Computed values

Task: estimate the AM05 result for Rh2AgGa3 (space group P4/mmm).
Answer: density of states within about 0.2 eV of the Fermi level 0.355 states/eV per atom

Task: estimate the DFT (PBEsol) result for the (100) surface of Sr2CuGe2O7 (space group P-42_1m) (d_slab = 8.3 Å).
Answer: largest spin moment on one atom 0.499 μB

Q: What does r2SCAN meta-GGA give for Li4Be3(PO4)3Br (space group P-43n)?
A: The energy above hull is 0.0 meV/atom, the cohesive energy is 5.40 eV/atom and the density is 2.65 g/cm³.

Task: estimate the r2SCAN with HSE06 band edges result for P on As's site in CdSiAsP (space group I212121) (in the growth that favours it most).
Answer: formation energy with Fermi level in mid gap -0.04 eV

Q: What does r2SCAN meta-GGA give for Y2FeAlC (space group P4/mmm)?
A: The bulk modulus is 93 GPa.

Q: What does r2SCAN meta-GGA give for HfNiZn11 (space group C2/m)?
A: The colour CIELAB (L*) is 79, the colour CIELAB (a*) is 0.00, the colour CIELAB (b*) is 0.00 and the colour CIELAB (C*) is 0.00.

Task: estimate the r2SCAN shifted to the HSE06 gap + spin-orbit coupling result for KTl4I5 (space group Immm).
Answer: computed onset above band gap 0.01 eV, onset of direct absorption at 10 per μm 3.12 eV, direct absorption at 589 nm 0.00 per μm and efficiency of an ideal solar cell 0.5 μm thick by direct absorption 11.8 %

Q: What does r2SCAN meta-GGA give for AgGaSiO4 (space group I-4)?
A: The elastic constant (C16) is 0.3 GPa.